Calculated properties

crystal & symmetry & theory & result \\
\hline
Cu2F9Ni & P321 & r²SCAN & modulus of rigidity (G) 37 GPa; Young's modulus 81 GPa \\
GaAs0.3125Sb0.6875–AlAs heterointerface, strained to In0.235Ga0.765As (110) & - & HSE06+SOC & conduction band step from the first layer to the second layer 0.0877 eV; valence band step from the second layer to the first layer 1.38 eV; theoretical band gap E_g of the first layer 0.456 eV; theoretical band gap E_g of the second layer 1.93 eV \\